{"compound": "Sr3PdPt8", "space_group": "R-3m", "method": "r2SCAN", "theoretical band gap [eV]": 0.00}